When RbMnCrF6 [P312] is calculated with r2SCAN+U, the conduction-band effective mass is 16.00 m_e.